Computed values

Compound  Space group  Functional  Result
Mn₂Te₃  C2/m  r²SCAN+rVV10  conventional cell volume 528.0 Å³; number of formula units Z 4
Sc4TiNbIn6  I4/mmm  DFT-HSE06  conventional cell volume (24 atoms) 507.8 Å³; volume per atom 21.16 Å³
Sc2BC2  I4/mmm  DFT-PBEsol  cell volume (10 atoms) 115.3 Å³; volume per atom 11.53 Å³
Ca₂PdNiZn  Imm2  DFT-HSE06  unit cell volume 206.2 Å³; number of formula units Z 2; volume per atom 20.62 Å³
Ca₂TiSnO₆  Fm3̄m  DFT-PBEsol  unit cell volume (Z = 4) 487.5 Å³; volume per atom 12.19 Å³
Hf₅C₄N  C2/m  DFT-PBEsol  unit-cell volume (Z = 2) 241.6 Å³
CsBiSTe  R3m  GAM  unit cell volume (hexagonal axes, 12 atoms) 460.8 Å³
CaTiO₃  R3̄  PBE0  unit cell volume (hexagonal axes) 361.5 Å³; number of formula units Z 6